Calculated properties

According to PET-MAD-S 1.6 (machine-learned potential), antifluorite Li2S in Fm-3m has a cell volume of 184.1 Å³ and a number of formula units Z of 4.
According to GGA-PBEsol, CePdIn2 in #63 has a unit cell volume (Z = 4) of 351.8 Å³ and a volume per atom of 21.99 Å³.
According to r2SCAN meta-GGA, ScSbTi4O11 in Cm has a volume of the unit cell of 407.7 Å³ and a number of atoms in the cell of 34.
At the r2SCAN meta-GGA level, Ta2V2C3 in #12 shows a unit cell volume of 157.9 Å³, a number of atoms in the cell of 14 and a volume per atom of 11.28 Å³.
At the revTPSS level, InAlP2 in I-42d shows a cell volume of 366.7 Å³ and a number of formula units Z of 4.
At the PET-MAD-S 1.6 (machine-learned potential) level, NaCl-type LaN shows a unit cell volume of 143.4 Å³ and a number of formula units Z of 4.
According to r²SCAN+rVV10, Rb3NaCe2S6 in #12 has a unit cell volume of 674.2 Å³, a number of formula units Z of 2 and a volume per atom of 28.09 Å³.
According to r2SCAN meta-GGA, Ga3AlO6 in #8 has a conventional cell volume of 203.4 Å³, a number of formula units Z of 2 and a volume per atom of 10.17 Å³.
According to GGA-PBEsol, Sr2MgRuSi2 in P4/nmm has a unit cell volume of 279.1 Å³ and a number of atoms in the cell of 12.
At the GGA-PBEsol level, TaAs in #186 shows a cell volume of 72.18 Å³, a number of atoms in the cell of 4 and a volume per atom of 18.05 Å³.
At the optPBE-vdW level, Y3Se2SF3 in #155 shows a volume of the unit cell (hexagonal axes, Z = 3) of 490.5 Å³.
According to GGA-PBEsol, Mo2RuCo in #123 has a unit-cell volume (Z = 1) of 53.75 Å³.